Crystal; Space group; Functional; Remark; Result
MoHgAg2S4; I-42m; DFT (r2SCAN); -; net magnetic moment 0.00 μB/formula unit
CuPtCo2; Cm; DFT (PBEsol); another spin order may be lower; magnetic moment 3.63 μB per formula unit